Simulation summary

r2SCAN gives Ir7Ti2 [Fmmm, no. 69] a cell volume (Z = 4) of 546.6 Å³.
r2SCAN gives NbO10P2Sb [P4mm, no. 99] a cell volume of 163.2 Å³ and a number of formula units Z of 1.